Calculated properties

When MgLa2Co2 in Cmmm (+2.4% uniaxial strain along [001]) is calculated with r2SCAN, the electronic DOS in a window of about ±0.2 eV centered on the Fermi energy is 0.726 states/eV per atom, the spin polarization P close to the Fermi level is -22.39 % and the maximum atom-resolved spin moment is 1.364 μB. When Mg3Pt3Zn2 in Immm is calculated with PBEsol, the electronic DOS in a window of about ±0.2 eV centered on the Fermi energy is 0.255 states/eV per atom. When Sn$_2$Y in Cmcm, orthorhombic is calculated with PBEsol, the electronic DOS in a window of about ±0.2 eV centered on the Fermi energy is 0.434 states/eV per atom. We ran GFN1-xTB (tight binding) on 1T-TiS2 in P-3m1 (remark: doubtful: it relaxed to a cell whose proportions differ from the given one's by over 8%) and found that its electronic DOS in a window of about ±0.2 eV centered on the Fermi energy is 1.690 states/eV per atom, its Fermi velocity averaged over the Fermi surface is 0.489 10⁵ m/s, its Hill-averaged shear modulus G$_H$ is 14.60 GPa, its Hill Young's modulus E$_H$ is 39.74 GPa, its elastic modulus C$_{11}$ is 114.7 GPa and its elastic modulus C$_{12}$ is 24.46 GPa. When Ag$_3$Au$_2$ in I4/mmm, tetragonal (at a pressure of 3 GPa) is calculated with rVV10, the electronic DOS in a window of about ±0.2 eV centered on the Fermi energy is 0.271 states/eV per atom. When Ti$_3$Hf$_3$Ge$_2$Si(10$\bar{1}$0) in P$\bar{6}$2m, hexagonal (6.0 Å slab) is calculated with optB86b-vdW, the electronic DOS in a window of about ±0.2 eV centered on the Fermi energy is 1.382 states/eV per atom. When CaLaAuCd in F-43m is calculated with r2SCAN, the electronic DOS in a window of about ±0.2 eV centered on the Fermi energy is 0.693 states/eV per atom, the Fermi velocity averaged over the Fermi surface is 4.553 10⁵ m/s, the Hill-averaged shear modulus G$_H$ is 19.90 GPa, the Hill Young's modulus E$_H$ is 53.16 GPa, the elastic modulus C$_{11}$ is 76.74 GPa and the elastic modulus C$_{12}$ is 42.61 GPa. We ran LAK on SnZn$_2$SrGe in I4mm, tetragonal and found that its electronic DOS in a window of about ±0.2 eV centered on the Fermi energy is 0.220 states/eV per atom.